tetragonal V₈Fe (I4/mmm) by r2SCAN meta-GGA => field gradient Vzz (Fe) 2.77 ×10²¹ V/m², field gradient's asymmetry (Fe) 0.00
rhombohedral Mg₂Fe₃Sn (R3̄m) by r2SCAN meta-GGA => field gradient Vzz (Mg) -0.52 ×10²¹ V/m², field gradient's asymmetry (Mg) 0.00, quadrupole coupling size (Mg) 2.48 MHz, highest NQR line (Mg) 0.744 MHz, field gradient Vzz (Fe) -8.23 ×10²¹ V/m², field gradient's asymmetry (Fe) 0.19